Calculated properties

| Crystal | Space group | Functional | Result |
|---|---|---|---|
| antifluorite dilithium selenide | Fm-3m | PET-OMAD-S (machine-learned potential) | cell volume V (12 atoms) 210.3 Å³; volume per atom 17.53 Å³ |
| Zn5O2(PO4)2 | I-42d | r2SCAN+rVV10 | cell volume V 852.7 Å³; number of formula units Z 4 |
| Ta5Mo | C2/m | r²SCAN | cell volume V (12 atoms) 211.2 Å³; volume per atom 17.60 Å³ |
| ZnVP2O7 | P-1 | r2SCAN+U | cell volume V 244.4 Å³; number of formula units Z 2 |
| ordered HgS0.8Te0.2 | I-4m2 | Stillinger-Weber (force field) | cell volume V 532.1 Å³; number of atoms in the cell 20; volume per atom 26.61 Å³ |
| Nb4B3C2 | Cmcm | r²SCAN | cell volume V (Z = 4) 383.0 Å³; volume per atom 10.64 Å³ |
| Na5FeO4 | Pmmn | PBE+U | cell volume V 295.8 Å³; number of formula units Z 2 |
| Ta2Nb3As5 | R-3m | r²SCAN | cell volume V (hexagonal axes) 548.2 Å³; number of formula units Z 3; volume per atom 18.27 Å³ |